Computed values

With r2SCAN+U+rVV10, we obtain for triclinic TiICl2 [P-1, no. 2] a magnetisation of 0.099 T.

Calculations on orthorhombic TlAgThSe3 [Cmcm, no. 63] with r2SCAN+rVV10 yield a field gradient Vzz (Tl) of 3.84 ×10²¹ V/m², a field gradient's asymmetry (Tl) of 0.32, a field gradient Vzz (Ag) of -3.90 ×10²¹ V/m², a field gradient's asymmetry (Ag) of 0.09, a field gradient Vzz (Th) of 13.5 ×10²¹ V/m² and a field gradient's asymmetry (Th) of 0.87.

Calculations on monoclinic TaW2Mo8 [C2/m, no. 12] with DFT-r2SCAN yield an absorption of a small sphere in water (400 to 700 nm) of 9.5 μm²/μm³ and an absorption of a small sphere in water (700 to 1350 nm) of 4.3 μm²/μm³.

Calculations on FrAgPaS3 [Cmcm] with r2SCAN+rVV10 yield a field gradient Vzz (Fr) of 18.2 ×10²¹ V/m², a field gradient's asymmetry (Fr) of 0.16, a field gradient Vzz (Ag) of -3.94 ×10²¹ V/m² and a field gradient's asymmetry (Ag) of 0.50.